A Li atom occupying a Mg lattice site in rhombohedral MgCN2 (R-3m) was studied in r2SCAN with HSE06 band edges (remark: further charges may be stable), where its E_ZPL (electron capture, initial charge 0) equals 4.14 eV, its relaxation energy for electron capture in charge state 0 equals 0.75 eV, its average phonon energy for electron capture in charge state 0 equals 57 meV, its Huang–Rhys factor S (lower bound, electron capture, q = 0) equals 13.3, its classical electron capture barrier ΔEb (initial charge 0) equals 3.80 eV and its photoluminescence peak energy for radiative recombination of a conduction-band electron with the defect in charge state 0 equals 3.39 eV.

C14H12IN3O6 (P-1) was studied in r2SCAN+rVV10, where its dNN(C–C) equals 1.38 Å and its C–I nearest-neighbor distance equals 2.10 Å.

CsRbBi (R3m) was studied in r2SCAN+rVV10 shifted to the HSE06 gap, where its static refractive index n(0) equals 2.76, its optical permittivity ε_opt equals 7.62, its real refractive index (589 nm) equals 2.72, its birefringence in the long-wavelength limit equals 0.210, its birefringence at 589 nm equals 0.075 and its direct optical absorption onset E_onset at 1 μm⁻¹ equals 0.65 eV.

ScCo2Ni4 (I4/mmm) was studied in DFT (r2SCAN), where its real part of the relative permittivity at 633 nm equals -5.0 and its imaginary part of the dielectric constant at a wavelength of 633 nm equals 25.

A Pb atom occupying a Sn lattice site (9-fold site) in hexagonal LaRh6Sn4 (P-6m2) (1-in-12 replacement) was studied in DFT (r2SCAN), where its substitution energy equals 1.3 eV.

Within MACE-MPA-0+D3(BJ) (machine-learned potential), Ge2HfSiO8 (Pmmm) is found to have a bulk modulus B0 of 225 GPa.

Within r2SCAN+rVV10 and r2SCAN, monoclinic Ge2SiSe6 (C2/c) is found to have a ⟨ħω_LO⟩ of 27 meV.

tetragonal Mn2GeTe2F2 (P-4m2) was studied in DFT (r2SCAN), where its formation energy per atom equals -1.2 eV/atom.

Within DFT (r2SCAN), Mg2STe (P3m1) (-3% uniaxial strain along [0001]) is found to have a strain-induced change in total energy of 4.201 meV atom⁻¹ and a uniaxial stress (tension positive) of -1.537 GPa.

Mg on Sc's site in Sc3InS6 (R3) (site 3a at 0 0 0, in the growth that favours it most) was studied in r2SCAN with HSE06 band edges (remark: further charges may be stable), where its ΔHf (EF = E_VBM + Eg/2) equals 0.24 eV.

La on Ba's site in scheelite-type BaMoO4 (I41/a) was studied in r2SCAN with HSE06 band edges (remark: further charges may be stable), where its charge-state transition level (0/1+) referenced to the VBM equals 4.24 eV and its donor ionization energy (0/1+) equals 1.34 eV.

trigonal Ba2CuZnO2Se2 (P3m1) was studied in hybrid DFT (HSE06), where its largest sphere-integrated Cu moment magnitude equals 0.59 μ_B and its largest sphere-integrated O moment magnitude equals 0.17 μ_B.